DFT-r2SCAN predicts that BaMgF4 [Cmcm] has a bulk modulus of 57 GPa. Measurements on BaMgF4 (orthorhombic, Cmc21) find a bulk modulus of 60.65 GPa (293 K, adiabatic, Hill average of single-crystal constants, ultrasonic pulse).
DFT-r2SCAN gives beta-bismuth tetratitanate a bulk modulus of 140 GPa.
DFT-r2SCAN gives SrAu₂Sn₂ [P4/nmm] a bulk modulus of 68 GPa.
DFT-r2SCAN gives Bi₃AlO₆ [Cmc2₁] a bulk modulus of 39 GPa.